Simulation summary

- Si₃Ge₃N₈ (space group C2, No. 5): GGA-PBEsol unit-cell volume 292.0 Å³, number of atoms in the cell 28
- Ti2VSn (space group P4/mmm): GGA-PBEsol cell volume V 65.87 Å³, number of atoms in the cell 4
- CsCuAlF₆ (space group C2, No. 5): SevenNet-0 (machine-learned potential) unit cell volume (Z = 2) 311.5 Å³
- In₄Al₂P₃Sb₂As (space group R3, No. 146): HSE06 hybrid DFT volume of the conventional unit cell (hexagonal axes) 971.0 Å³, number of atoms in the cell 36, volume per atom 26.97 Å³
- K₆OPo₂ (space group P3̄m1, No. 164): GGA-PBEsol volume of the conventional unit cell (9 atoms) 301.5 Å³
- Ga₃N₂P (space group P3m1, No. 156): GGA-PBEsol conventional cell volume 167.7 Å³, number of formula units Z 2
- Mg2Cd3Hg3Se2Te6 (space group P1): GGA-PBEsol unit cell volume (16 atoms) 522.1 Å³, volume per atom 32.63 Å³
- TaMo₇ (space group Immm, No. 71): HSE06 hybrid DFT volume of the conventional unit cell (Z = 2) 251.2 Å³
- Ca₅Sn₂As₆ (space group C2/m, No. 12): r2SCAN meta-GGA conventional cell volume 734.2 Å³, number of atoms in the cell 26
- ErAgGe (space group P6̄2m, No. 189): r2SCAN meta-GGA volume of the conventional unit cell (Z = 3) 180.5 Å³, volume per atom 20.05 Å³
- MgCdPb₂O₄ (space group Pm, No. 6): GGA-PBE unit cell volume (8 atoms) 157.4 Å³
- magnesium germanium nitride (MgGeN₂) (space group P3m1, No. 156): r2SCAN meta-GGA conventional cell volume 47.72 Å³, number of atoms in the cell 4
- (H₃O)Ga(H₅O₂)F₅·2H₂O (space group Pc, No. 7): r²SCAN+rVV10 unit cell volume (Z = 2) 381.3 Å³
- Ca₄MnGe (space group P4/nmm, No. 129): r2SCAN meta-GGA unit cell volume (Z = 2) 389.3 Å³
- TiTaO4 (space group Cmmm): GGA-PBEsol volume of the conventional unit cell 133.0 Å³, number of formula units Z 2
- BaHfO₂ (space group R3m, No. 160): SevenNet-0 (machine-learned potential) unit cell volume (hexagonal axes, Z = 3) 246.1 Å³